DFT results

Calculations on Na₁₂V₄O₁₅(O₂) [P1] with r2SCAN yield a magnetic moment of 0.00 μB per formula unit.
With LDA, we obtain for AuCoIn [P6₃/mmc] a magnetic moment of 0.37 μB per formula unit.